Simulation summary

Crystal	Space group	Method	Remark	Energy of mixing from BaSi2 and CaSi2 in the P4332 structure [meV/atom]
Ba3 Ca1 Si8	R32, rhombohedral	SCAN	doubtful: it includes the strain energy of another functional's geometry	6.374